DFT results

Calculations on the (0001) surface of SrAgGa (P-6m2) (ending in Sr over AgGa) with r2SCAN yield a work function of 2.43 eV.
With r2SCAN, we obtain for Ag5Al3 (Pmm2) an interband ε2 (3 eV) of 8.0 and an interband ε2 (5 eV) of 3.7.
With MS1, we obtain for tetragonal PbZn4SSe4 (I-4m2) (remark: doubtful: it includes the strain energy of another functional's geometry) a formation energy of -0.58 eV per atom.
Calculations on the tetragonal BaAl2Se4 (100) surface (P4/nbm) (2 Se termination above BaAl2, from the bulk band edges) with HSE06 yield a surface electron affinity of 2.79 eV.
Calculations on the (110) surface of rock-salt SrS (Fm-3m) (ending in half a plane of SrS over SrS, from the bulk band edges) with r2SCAN+rVV10 yield a surface ionization energy of 4.89 eV.
With HSE06, we obtain for Cu2MgSiSeS3 (Cm) a calculated least direct gap of 2.69 eV and a calculated band gap with spin-orbit coupling of 2.68 eV.
With r2SCAN+U, we obtain for triclinic Li4Ti3V5O16 (P1) a magnetic moment of 0.32 μB per atom.
With r2SCAN+rVV10, we obtain for cubic Rb3Tm2Cu4Br13 (Pn-3) a shear modulus of 8.6 GPa, a Young's modulus of 23.4 GPa, a Poisson ratio of 0.35, a density of 4.85 g/cm³, a hydrostatic bulk modulus of 26.4 GPa and a universal anisotropy index of 0.84.
Calculations on orthorhombic perovskite GdRuO3 with r2SCAN yield a mean spins with what they induce (Gd) of 7 μB and a mean spins with what they induce (Ru) of 1 μB.
With r2SCAN+U, we obtain for La2U2O7 (Fd-3m) an energy above hull of 10 meV/atom and a density of 8.15 g/cm³.
With r2SCAN with HSE06 band edges, we obtain for a F substitutional on O (F_O) in monoclinic K3Cd2SbO6 (C2/m) (site 4i at 0.27 0 0.69, in the growth that favours it most) (remark: further charges may be stable) a formation energy with Fermi level at valence band top (charge +1) of -1.53 eV and a formation energy with Fermi level at valence band top (charge -1) of 4.91 eV.
Calculations on BiSiSe2 (R-3m) with G0W0 from r2SCAN yield a lifetime of electrons at 2 eV by G0W0 of 4.3 fs, an inelastic mean free path of electrons at 2 eV by G0W0 of 2.2 nm, an inelastic mean free path of electrons at 5 eV by G0W0 of 1.3 nm, a lifetime of holes at 2 eV by G0W0 of 14.8 fs and an inelastic mean free path of holes at 2 eV by G0W0 of 8.5 nm.